r2SCAN+D4 predicts that MgZn5S4Se2 [P3m1] (at 1 GPa) has a CBM effective mass of 0.19 m_0.

r2SCAN+U predicts that LiMnF4·H2O [Pnma] has a CBM effective mass of 4.30 m_0.

DFT-PBEsol gives Ga4Al3P4As3 [R3m] (remark: doubtful) a CBM effective mass of 0.14 m_0.

DFT-r2SCAN gives Cu2Bi2HfO4SeS [Cmcm] a CBM effective mass of 0.25 m_0.